Computed values

Task: estimate the r2SCAN result for B4Mn3Mo3 in Amm2, #38 (remark: the magnetic order is undecided).
Answer: largest site-resolved magnetic moment 2.48 μ_B, J_s 0.00 T, absolute value of the spin polarization at E_F 0.00 % and FM stabilisation energy against the most favourable competing order -1 meV per magnetic atom

Q: What does r2SCAN give for Mn3Al5 in I4/mmm?
A: The largest site-resolved magnetic moment is 3.16 μ_B, the J_s is 0.29 T, the absolute value of the spin polarization at E_F is 24 % and the FM stabilisation energy against the most favourable competing order is -41 meV per magnetic atom.

Q: What does r2SCAN+U give for CuFeRh2O5 in P-6m2?
A: The largest site-resolved magnetic moment is 3.69 μ_B and the FM stabilisation energy against the most favourable competing order is -295.5 meV per magnetic atom.

Task: estimate the r2SCAN result for molybdenum dioxide (MoO2) in Pnma, #62.
Answer: largest site-resolved magnetic moment 0.43 μ_B, J_s 0.00 T and FM stabilisation energy against the most favourable competing order -16 meV per magnetic atom